With r2SCAN+rVV10, we obtain for a tetragonal MgF2 (110)/cubic BP (110) stack an ideal work of separation of 0.183 J/m2, a closest atomic contact across the interface of 1.59 Å and an interface dipole (ID) of -0.722 eV.
Calculations on a hexagonal La (0001)/hexagonal Ti3Al (0001) stack with r2SCAN+rVV10 yield an ideal work of separation of 2.61 J/m2, a closest atomic contact across the interface of 2.91 Å and a work function difference (La minus Ti3Al) of -0.996 eV.
Calculations on Pt3Sn (111) bonded to MgF2 (110) with r2SCAN+rVV10 (remark: this method failed a lab check: a work of adhesion's change between two substrates) yield an ideal work of separation of 0.48 J/m2, an adhesion energy W_ad (capped at twice the metal's surface energy) of 0.48 J/m2 and a Young contact angle θ_Y of 136 °.
With r2SCAN+rVV10, we obtain for an orthorhombic BeAl2O4 (100)/orthorhombic Bi2TeO6 (110) stack an ideal work of separation of 2.09 J/m2, a closest atomic contact across the interface of 1.77 Å and an interface dipole (ID) of -0.348 eV.
With r2SCAN+rVV10, we obtain for R-3m SrNiF6(10-10) on Fm-3m LaP(100) an ideal work of separation of 3.22 J/m2, a closest atomic contact across the interface of 2.14 Å and an interface dipole (ID) of 3.39 eV.
Calculations on a tetragonal BaWO4 (101)/monoclinic TaON (100) stack with r2SCAN+rVV10 yield an ideal work of separation of 0.481 J/m2, a closest atomic contact across the interface of 2.02 Å and an interface dipole (ID) of -2.02 eV.
Calculations on I-42d AgInS2(101) on P21/m HfSe3(10-1) with r2SCAN+rVV10 yield an ideal work of separation of 0.395 J/m2, a closest atomic contact across the interface of 2.66 Å and an interface dipole (ID) of 0.192 eV.
With r2SCAN+rVV10, we obtain for I41/a CaWO4(001) on R-3m Sb2Te3(0001) an ideal work of separation of 0.279 J/m2, a closest atomic contact across the interface of 3.22 Å and an interface dipole (ID) of 0.187 eV.